DFT results

| crystal | symmetry | functional | remark | result |
|---|---|---|---|---|
| F$_7$KO$_4$Re$_2$ | P2/c | r²SCAN+rVV10 | - | distance to the convex hull 0.0 meV per atom; energy of cohesion 4.83 eV per atom; D$_{calc}$ 5.27 g/cc; formation energy with SOC -2.350 eV per atom |
| Dy$_2$HoK$_3$Se$_6$ | C2/m | r²SCAN+rVV10 | 4f levels left out | distance to the convex hull 0.0 meV per atom; D$_{calc}$ 5.29 g/cc |
| Br$_5$GaIn$_2$Pb | Cmc2$_1$ | r²SCAN+rVV10 | - | distance to the convex hull 106 meV per atom; energy of cohesion 2.82 eV per atom; D$_{calc}$ 5.15 g/cc; formation energy with SOC -0.692 eV per atom |
| CdGeP$_2$Rb | P$\bar{1}$ | r²SCAN+rVV10 | - | distance to the convex hull 0.0 meV per atom; energy of cohesion 3.02 eV per atom; D$_{calc}$ 4.32 g/cc |
| Cl$_8$CoGa$_2$ | C2/c | r²SCAN+U+rVV10 | - | distance to the convex hull 0.0 meV per atom; D$_{calc}$ 2.94 g/cc |
| TlSeO4 | R32 | r2SCAN | - | distance to the convex hull 20 meV per atom; energy of cohesion 3.42 eV per atom; D$_{calc}$ 5.93 g/cc; formation energy with SOC -0.728 eV per atom |
| Rb4As3 | Cmcm | r²SCAN+rVV10 | - | distance to the convex hull 3 meV per atom; energy of cohesion 2.34 eV per atom; D$_{calc}$ 3.74 g/cc |
| LiMgNaO$_2$ | P3m1 | r2SCAN | - | distance to the convex hull 37 meV per atom; energy of cohesion 4.16 eV per atom; D$_{calc}$ 2.64 g/cc |
| CeSSe | Immm | r2SCAN | - | distance to the convex hull 0.0 meV per atom; energy of cohesion 5.17 eV per atom; D$_{calc}$ 5.52 g/cc |
| Ca3MnBr2Cl6 | C2/m | r²SCAN+U+rVV10 | - | distance to the convex hull 48 meV per atom; D$_{calc}$ 2.78 g/cc |
| Br$_8$Sr$_3$Tl$_2$ | C2/m | r²SCAN+rVV10 | - | distance to the convex hull 83 meV per atom; energy of cohesion 3.63 eV per atom; D$_{calc}$ 4.20 g/cc; formation energy with SOC -1.874 eV per atom |
| C7H2NBr2Cl | P21/m | r²SCAN+rVV10 | - | distance to the convex hull 309 meV per atom; energy of cohesion 5.08 eV per atom; D$_{calc}$ 2.45 g/cc |
| Br$_6$Ca$_2$Cd | C2/m | r²SCAN+rVV10 | - | distance to the convex hull 10 meV per atom; energy of cohesion 3.50 eV per atom; D$_{calc}$ 4.00 g/cc |
| Ba9La2S12 | C2/m | r²SCAN+rVV10 | - | distance to the convex hull 51 meV per atom; energy of cohesion 5.26 eV per atom; D$_{calc}$ 4.23 g/cc |
| CdSSeZn | P3m1 | r2SCAN | - | distance to the convex hull 87 meV per atom; energy of cohesion 2.79 eV per atom; D$_{calc}$ 5.00 g/cc |
| C$_6$H$_{13}$Cl$_2$NO | P$\bar{1}$ | r²SCAN+rVV10 | - | distance to the convex hull 175 meV per atom; energy of cohesion 4.08 eV per atom; D$_{calc}$ 1.47 g/cc |